PBE0 gives the C_Si–Ga_Si center in quartz (SiO2) [P3221] (remark: the host may rearrange around C_Si–Ga_Si(+1)) a binding energy E_b (C_Si^{•} + Ga_Si^{×} -> (C_Si-Ga_Si)^{•}, positive = bound) of 0.88 eV.
HSE gives the Ca_Zr–Ti_Zr center in m-ZrO2 (remark: the host may rearrange around Ca_Zr–Ti_Zr(0); the host may rearrange around Ca_Zr(0)) a binding energy E_b (Ca_Zr^{×} + Ti_Zr^{×} -> (Ca_Zr-Ti_Zr)^{×}, positive = bound) of 0.51 eV.
HSE predicts that the La_Ca–V_F center in CaF2 [Fm-3m] (remark: La_Ca–v_F(+2) is lower with its parts further apart) has a binding energy E_b (Fermi level at the host's own trapped hole's level, positive = bound) of -0.88 eV and a binding energy E_b (Fermi level in the middle of the gap, positive = bound) of -0.88 eV.
PBE0 gives the Ca_La–Si_Al center in rhombohedral LaAlO3 a binding energy E_b (Ca_La^{×} + Si_Al^{•} -> (Ca_La-Si_Al)^{•}, positive = bound) of 0.03 eV and a binding energy E_b (Ca_La′ + Si_Al^{•} -> (Ca_La-Si_Al)^{×}, positive = bound) of 0.15 eV.